Calculations on scandium sesquiselenide (space group C2/m, no. 12) with GW (G0W0@r2SCAN) yield a calculated energy gap of 1.9 eV. In the lab, Sc2Se3 (Fddd) shows a band gap of 2.13 eV.

With r2SCAN with spin–orbit coupling, we obtain for holes in Y2RhSbO7 (space group Imma) a thermoelectric power (TEP) at 300 K with doping of 1e+18 per cubic centimetre of 566 uV/K, a thermoelectric power (TEP) at 300 K with doping of 1e+19 per cubic centimetre of 368 uV/K, a thermoelectric power (TEP) at 300 K with doping of 1e+20 per cubic centimetre of 182 uV/K and a thermoelectric power (TEP) at 300 K with doping of 1e+21 per cubic centimetre of 55 uV/K.

Calculations on ordered Cd0.8Zn0.2S (space group R3m, no. 160) with hybrid DFT (HSE06) yield a calculated E_g^dir of 2.23 eV and a bandgap calculated with spin–orbit coupling (SOC) of 2.20 eV.

Calculations on holes in the valence band of lithium metatantalate (space group Pnma, no. 62) with r2SCAN with spin–orbit coupling yield a peak thermoelectric power factor per relaxation time at 300 K of 18 ×10¹⁰ W/(m K² s), a peak thermoelectric power factor per relaxation time at 600 K of 36 ×10¹⁰ W/(m K² s) and a peak thermoelectric power factor per relaxation time at 900 K of 48 ×10¹⁰ W/(m K² s).

Calculations on MgRuRhSn (space group F-43m, no. 216) with DFT (r2SCAN) yield a bulk modulus K of 172 GPa.

With r2SCAN+U, we obtain for Rb2Mn3O4 (space group C2/c) a magnetic moment per atom of 0.0 Bohr magnetons per atom.

With r2SCAN+rVV10 with HSE06 band edges, we obtain for a MoSTe/tin disulfide van der Waals heterostructure (remark: unreliable, as it has next to no gap; this method failed a lab check: barrier for holes) a VBM of SnS2 relative to MoSTe of -2.044 eV.

Calculations on La2Gd2Cu2ZrTiO12 (space group P21, no. 4) with r2SCAN+U yield a D_calc of 6.98 g/cm³.